DFT results

AgTaO(SeO3)2 (Cmcm)
functional: r2SCAN+rVV10
average Bader charge of Ag: 0.75 e
average Bader charge of Ta: 3.07 e
average Bader charge of Se: 2.15 e
average Bader charge of O: -1.16 e

Al₃MnRu₄ (Pmmm, orthorhombic)
functional: r²SCAN
average Bader charge of Mn: 0.73 e
average Bader charge of Ru: -1.71 e
average Bader charge of Al: 2.03 e

InPt₂Zr₂ (P4/mbm, tetragonal)
functional: r²SCAN
average Bader charge of Zr: 1.77 e
average Bader charge of Pt: -1.74 e
average Bader charge of In: -0.05 e

MgSiYb (Pnma, orthorhombic)
functional: r²SCAN
average Bader charge of Yb: 1.28 e
average Bader charge of Mg: 1.48 e
average Bader charge of Si: -2.76 e

YIr6Ge4 (P-6m2)
functional: r²SCAN
average Bader charge of Y: 1.85 e
average Bader charge of Ir: -0.64 e
average Bader charge of Ge: 0.50 e

Ge₄Hf₂Nb₃ (P2₁/c, monoclinic)
functional: r²SCAN
average Bader charge of Hf: 1.45 e
average Bader charge of Nb: 0.79 e
average Bader charge of Ge: -1.32 e

C₁₄H₁₀N₆S₄Zn (P2₁2₁2, orthorhombic)
functional: r2SCAN+rVV10
average Bader charge of Zn: 1.38 e
average Bader charge of C: 0.31 e
average Bader charge of N: -1.42 e
average Bader charge of H: 0.22 e
average Bader charge of S: 0.17 e

CrF₄Fr (P-62m, hexagonal)
functional: r2SCAN+U
average Bader charge of Fr: 0.95 e
average Bader charge of Cr: 2.07 e
average Bader charge of F: -0.76 e

BiHg₂K₂ (Immm, orthorhombic)
functional: r2SCAN+rVV10
average Bader charge of K: 0.76 e
average Bader charge of Hg: -0.41 e
average Bader charge of Bi: -0.69 e

CaMg₂Sn₂Sr (P-3m1, trigonal)
functional: r²SCAN
average Bader charge of Sr: 1.38 e
average Bader charge of Ca: 1.29 e
average Bader charge of Mg: 1.39 e
average Bader charge of Sn: -2.72 e

MnTa₂ (Cmcm, orthorhombic)
functional: r²SCAN
average Bader charge of Ta: 0.37 e
average Bader charge of Mn: -0.73 e

Ag₆GaSb (P4/mmm, tetragonal)
functional: r²SCAN
average Bader charge of Ag: -0.04 e
average Bader charge of Ga: 0.27 e
average Bader charge of Sb: -0.05 e

RbScSe₃Zn (Cmcm, orthorhombic)
functional: r2SCAN+rVV10
average Bader charge of Rb: 0.82 e
average Bader charge of Zn: 0.73 e
average Bader charge of Sc: 1.82 e
average Bader charge of Se: -1.12 e

Ir₃PdSc₄ (P4/mmm, tetragonal)
functional: r²SCAN
average Bader charge of Sc: 1.62 e
average Bader charge of Ir: -1.71 e
average Bader charge of Pd: -1.34 e

Au₆InLa₂ (P-3m1, trigonal)
functional: r²SCAN
average Bader charge of La: 1.72 e
average Bader charge of Au: -0.68 e
average Bader charge of In: 0.61 e

Ca₂MnS₃ (Pnma, orthorhombic)
functional: r²SCAN
average Bader charge of Ca: 1.53 e
average Bader charge of Mn: 1.16 e
average Bader charge of S: -1.41 e

wurtzite-stannite Cu2ZnGeS4 (Pmn21)
functional: r²SCAN
average Bader charge of Cu: 0.54 e
average Bader charge of Zn: 0.96 e
average Bader charge of Ge: 1.37 e
average Bader charge of S: -0.85 e

Ba6NiPd2Au (R3)
functional: r²SCAN
average Bader charge of Ba: 1.00 e
average Bader charge of Ni: -1.48 e
average Bader charge of Pd: -1.57 e
average Bader charge of Au: -1.39 e

Al₃CsO₂₀P₆ (Aea2, orthorhombic)
functional: r²SCAN
average Bader charge of Cs: 0.94 e
average Bader charge of Al: 2.63 e
average Bader charge of P: 3.91 e
average Bader charge of O: -1.61 e

AgLa₂Rh₂ (Immm, orthorhombic)
functional: r²SCAN
average Bader charge of La: 1.36 e
average Bader charge of Rh: -1.10 e
average Bader charge of Ag: -0.52 e

Ni4AgZn5 (P4/mmm)
functional: r²SCAN
average Bader charge of Ni: -0.24 e
average Bader charge of Ag: -0.20 e
average Bader charge of Zn: 0.23 e

Fe₆Ni₅Rh (Cmmm, orthorhombic)
functional: r²SCAN
average Bader charge of Fe: 0.37 e
average Bader charge of Ni: -0.30 e
average Bader charge of Rh: -0.72 e

Ta2Nb3W (Cmmm)
functional: r²SCAN
average Bader charge of Ta: -0.04 e
average Bader charge of Nb: 0.31 e
average Bader charge of W: -0.85 e

AtGdPo (Pmmn, orthorhombic)
functional: r2SCAN+rVV10
average Bader charge of Gd: 1.72 e
average Bader charge of Po: -1.11 e
average Bader charge of At: -0.61 e